At the DFT-r2SCAN level, half-Heusler ErNiSb (F-43m) shows an electron effective mass of 0.64 m_e.

According to GAM, pyrochlore In<sub>2</sub>Si<sub>2</sub>O<sub>7</sub> (+2% biaxial strain in the (001) plane, other dimensions held) has an electron effective mass of 0.25 m_e.

At the r2SCAN+rVV10 level, RbBaDyBr6 (P-31c) shows an electron effective mass of 3.10 m_e.

At the DFT-PBEsol level, CuCdAlSe3 (Cm) (on the lattice of CuCdAlS3) shows an electron effective mass of 0.12 m_e.

According to DFT-r2SCAN, CaZnPH (P6<sub>3</sub>mc) has an electron effective mass of 0.40 m_e.

At the DFT-r2SCAN level, ordered Mg<sub>0.4</sub>Zn<sub>0.6</sub>S<sub>0.2</sub>Se<sub>0.8</sub> (R3m) shows an electron effective mass of 0.16 m_e.

According to r2SCAN+rVV10, K2PaI2Br4 (C2/m) has an electron effective mass of 9.90 m_e.

At the r2SCAN+rVV10 level, Sr<sub>2</sub>GeSb<sub>2</sub> (P2<sub>1</sub>/c) shows an electron effective mass of 0.43 m_e.

According to r2SCAN+rVV10, C<sub>16</sub>H<sub>28</sub>N<sub>10</sub>NiO<sub>10</sub> (P-1) has an electron effective mass of 43.00 m_e.

According to rev-vdW-DF2, MnN<sub>2</sub>O<sub>2</sub> (P-3m1) (remark: doubtful) has an electron effective mass of 1.34 m_e.

According to r2SCAN+U+rVV10, Rb<sub>2</sub>WI<sub>2</sub>Cl<sub>4</sub> (I4/mmm) has an electron effective mass of 2.80 m_e.

According to DFT (LDA), CuCdAlS<sub>3</sub> (copper cadmium aluminum sulfide) (Cm) has an electron effective mass of 0.15 m_e.

At the DFT-r2SCAN level, Ba<sub>3</sub>P<sub>3</sub>N<sub>7</sub> (P2/c) shows an electron effective mass of 2.60 m_e.

At the HSEsol level, ordered LiMg<sub>0.5</sub>Cd<sub>0.5</sub>N (R3m) (on the lattice of Li2MgZnN2) shows an electron effective mass of 0.24 m_e.

According to DFT-r2SCAN, Ca<sub>3</sub>PuO<sub>6</sub> (calcium plutonium oxide) (R-3) has an electron effective mass of 44.00 m_e.

According to DFT-HSE06, RbIBr<sub>2</sub> (R-3m) (+2.4% uniaxial strain along [0001], other dimensions held) has an electron effective mass of 0.73 m_e.